In2Ni3Se2 shandite by r2SCAN → cell volume (hexagonal axes, Z = 3) 360.1 Å³
C3V2Zr (space group I4/mmm) by LDA → cell volume 120.3 Å³, number of atoms in the cell 12
AsCaClMg3Se2 (space group Immm) by r2SCAN → cell volume (16 atoms) 357.0 Å³
CrIr (space group Pmma) by PBEsol → cell volume (4 atoms) 50.63 Å³